DFT results

r2SCAN predicts that IrCo (space group P4/mmm, no. 123) has a magnetization M of 0.00 μB/atom.
r2SCAN predicts that AgCu₂Au₂Ni₄ (space group Cm, no. 8) has a magnetization M of 0.19 μB/atom.